First-principles data

Formula; Symmetry; Functional; Result
tetragonal Ti2Pd9Ge; #123; DFT (r2SCAN); product of resistivity and electron mean free path along the least favourable axis 79.9 ×10⁻¹⁶ Ω m²
tetragonal MgIr4Al3; #123; DFT (r2SCAN); product of resistivity and electron mean free path along the least favourable axis 17.1 ×10⁻¹⁶ Ω m²
monoclinic Mg2Au5; #15; DFT (r2SCAN); product of resistivity and electron mean free path along the least favourable axis 15.9 ×10⁻¹⁶ Ω m²
tetragonal La2ScSi2; #127; DFT (r2SCAN); "product of resistivity and electron mean free path along the least favourable axis 35.4 ×10⁻¹⁶ Ω m²; spin polarization P of the electric current 6 %"
La6Ir2PtAu3; C2/m; DFT (r2SCAN); product of resistivity and electron mean free path along the least favourable axis 23.8 ×10⁻¹⁶ Ω m²
Cr3FeRh4; I4/mmm; DFT (r2SCAN); product of resistivity and electron mean free path along the least favourable axis 16.4 ×10⁻¹⁶ Ω m²
tetragonal V2Ru5SiB2; #127; DFT (r2SCAN); "product of resistivity and electron mean free path along the least favourable axis 55.6 ×10⁻¹⁶ Ω m²; spin polarization P of the electric current 13 %"
MgCrPt6; P4/mmm; DFT (r2SCAN); product of resistivity and electron mean free path along the least favourable axis 14.0 ×10⁻¹⁶ Ω m²
tetragonal YRhBi2; #129; r2SCAN+rVV10; "product of resistivity and electron mean free path along the least favourable axis 27.5 ×10⁻¹⁶ Ω m²; spin polarization P of the electric current 9 %"
ScZrCo10; Pmmm; DFT (r2SCAN); "product of resistivity and electron mean free path along the least favourable axis 13.8 ×10⁻¹⁶ Ω m²; spin polarization P of the electric current 55 %"
orthorhombic Ba2Ni2Au; #71; DFT (r2SCAN); product of resistivity and electron mean free path along the least favourable axis 57.3 ×10⁻¹⁶ Ω m²
monoclinic Y4Ni2SnGe4; #12; DFT (r2SCAN); product of resistivity and electron mean free path along the least favourable axis 43.8 ×10⁻¹⁶ Ω m²
tetragonal Ti4WGa3; #139; DFT (r2SCAN); product of resistivity and electron mean free path along the least favourable axis 24.9 ×10⁻¹⁶ Ω m²
tetragonal Y5Mg4Ru; #123; DFT (r2SCAN); "product of resistivity and electron mean free path along the least favourable axis 19.8 ×10⁻¹⁶ Ω m²; spin polarization P of the electric current -7 %"
Zr2Ru5SnSi2; P4/mbm; DFT (r2SCAN); product of resistivity and electron mean free path along the least favourable axis 179 ×10⁻¹⁶ Ω m²
tetragonal La4YAg5; #123; DFT (r2SCAN); product of resistivity and electron mean free path along the least favourable axis 19.2 ×10⁻¹⁶ Ω m²
tetragonal LaMgBi2; #123; r2SCAN+rVV10; product of resistivity and electron mean free path along the least favourable axis 17.2 ×10⁻¹⁶ Ω m²
tetragonal PtZnAl4; #141; DFT (r2SCAN); product of resistivity and electron mean free path along the least favourable axis 11.8 ×10⁻¹⁶ Ω m²
GdCuZn2; Cmcm; DFT (r2SCAN); "product of resistivity and electron mean free path along the least favourable axis 17.3 ×10⁻¹⁶ Ω m²; spin polarization P of the electric current -2 %"
Y2Rh4Ga3Al; P-4m2; DFT (r2SCAN); product of resistivity and electron mean free path along the least favourable axis 21.5 ×10⁻¹⁶ Ω m²
rhombohedral Zr2PTe2; #166; r2SCAN+rVV10; product of resistivity and electron mean free path along the least favourable axis 86.2 ×10⁻¹⁶ Ω m²
hexagonal BaAgZn; #187; DFT (r2SCAN); product of resistivity and electron mean free path along the least favourable axis 18.2 ×10⁻¹⁶ Ω m²
rhombohedral Dy2Fe17C3; #166; DFT (r2SCAN); "product of resistivity and electron mean free path along the least favourable axis 25.7 ×10⁻¹⁶ Ω m²; spin polarization P of the electric current 51 %"
orthorhombic La2Au3In; #69; DFT (r2SCAN); product of resistivity and electron mean free path along the least favourable axis 18.3 ×10⁻¹⁶ Ω m²
CoNiB; Fdd2; DFT (r2SCAN); "product of resistivity and electron mean free path along the least favourable axis 18.9 ×10⁻¹⁶ Ω m²; spin polarization P of the electric current 43 %"
orthorhombic Ce4AmO9; #44; r2SCAN+U; "product of resistivity and electron mean free path along the least favourable axis 520 ×10⁻¹⁶ Ω m²; spin polarization P of the electric current 100 %"
tetragonal YFe4As2; #136; DFT (r2SCAN); "product of resistivity and electron mean free path along the least favourable axis 32.0 ×10⁻¹⁶ Ω m²; spin polarization P of the electric current 23 %"
monoclinic Ba3Ag3Au; #12; DFT (r2SCAN); product of resistivity and electron mean free path along the least favourable axis 35.3 ×10⁻¹⁶ Ω m²
orthorhombic LaCo2Ga2; #69; DFT (r2SCAN); product of resistivity and electron mean free path along the least favourable axis 54.3 ×10⁻¹⁶ Ω m²
orthorhombic Na3Zn2O4; #58; DFT (r2SCAN); "product of resistivity and electron mean free path along the least favourable axis 455 ×10⁻¹⁶ Ω m²; spin polarization P of the electric current -50 %"
rhombohedral CaRhPd2In4; #166; DFT (r2SCAN); product of resistivity and electron mean free path along the least favourable axis 28.2 ×10⁻¹⁶ Ω m²
trigonal PtAu2; #164; DFT (r2SCAN); product of resistivity and electron mean free path along the least favourable axis 11.5 ×10⁻¹⁶ Ω m²